Simulation summary

KRhZnH₆ (P312, #149)
functional: r²SCAN
average Bader charge of K: 0.84 e
average Bader charge of Rh: 0.22 e
average Bader charge of Zn: 0.93 e
average Bader charge of H: -0.33 e

LaInS3 (Pnma)
functional: r²SCAN
average Bader charge of La: 1.95 e
average Bader charge of In: 1.43 e
average Bader charge of S: -1.13 e

ordered LaAuSn₀.₅Si₀.₅ (P3m1, #156)
functional: r²SCAN
average Bader charge of La: 1.64 e
average Bader charge of Au: -1.19 e
average Bader charge of Sn: -0.35 e
average Bader charge of Si: -0.55 e

KGaHfCl6 (P-31c)
functional: r2SCAN+rVV10
average Bader charge of K: 0.87 e
average Bader charge of Ga: 0.80 e
average Bader charge of Hf: 2.50 e
average Bader charge of Cl: -0.70 e